| Compound | Symmetry | Functional | Result |
|---|---|---|---|
| BaTe2O6 | Cmcm | r2SCAN meta-GGA | elastic constant C44 25.9 GPa; elastic constant C55 64.7 GPa; elastic constant C66 12.3 GPa |
| NH4FeBP2O8(OH) | P21/c | r2SCAN+U | elastic constant C44 25.4 GPa; elastic constant C55 25.2 GPa; elastic constant C66 46.2 GPa; elastic constant C15 22.5 GPa; elastic constant C25 15.3 GPa; elastic constant C35 19.9 GPa |
| CaSc2GaO | P4/mmm | r2SCAN meta-GGA | elastic constant C11 185 GPa; elastic constant C12 65.4 GPa; elastic constant C13 35.0 GPa; elastic constant C33 178 GPa; elastic constant C44 60.8 GPa; elastic constant C66 77.8 GPa |
| Co8N | Fm-3m | r2SCAN meta-GGA | elastic constant C11 321 GPa; elastic constant C12 171 GPa; elastic constant C44 122 GPa |